Simulation summary

compound	space group	functional	formation energy from the elements [eV/atom]
cubic Zr4Fe7Si6	Im-3m	DFT (r2SCAN)	-0.51
Ba7Ca(O2)8	Cm	PBE0	-1.92